Calculated properties

Formula & Symmetry & Method & Remark & Result \\
\hline
Ag2PdO2 & Immm, no. 71 & r²SCAN + spin-orbit coupling & The undoped crystal's own electrons and holes change the coefficient by 10 μV/K or more up to 10¹⁸ per cm³ at 300 K, up to 10²⁰ at 600 K and up to 10²⁰ at 900 K, and the second set's often at heavier doping and lower temperature too. Those values, of which some even have their sign reversed, hang on the gap, and on giving electrons and holes the same relaxation time. r2SCAN usually makes a gap too narrow. HSE06 gives these bands a gap of 1.10 eV & undoped Seebeck coefficient (c, 300 K) -512 μV/K; undoped Seebeck coefficient (c, 600 K) -267 μV/K; undoped Seebeck coefficient (c, 900 K) -193 μV/K \\
Lu3BC3 & Cmcm, no. 63 & r²SCAN + spin-orbit coupling & The undoped crystal's own electrons and holes change the coefficient by 10 μV/K or more up to 10²¹ per cm³ at 300 K, up to 10²¹ at 600 K and up to 10²¹ at 900 K, and the second set's often at heavier doping and lower temperature too. Those values, of which some even have their sign reversed, hang on the overlap, and on giving electrons and holes the same relaxation time. r2SCAN can close a real gap & undoped Seebeck coefficient (300 K) -4 μV/K; undoped Seebeck coefficient (600 K) -6 μV/K \\
LaCuMg2S4 & Cmcm & r²SCAN + spin-orbit coupling & - & undoped Seebeck coefficient (900 K) -402 μV/K \\
Ba2MgBi2 & Cmc2_1, no. 36 & HSE06 + spin-orbit coupling & - & undoped Seebeck coefficient (c, 300 K) -707 μV/K; undoped Seebeck coefficient (c, 600 K) -315 μV/K; undoped Seebeck coefficient (c, 900 K) -177 μV/K \\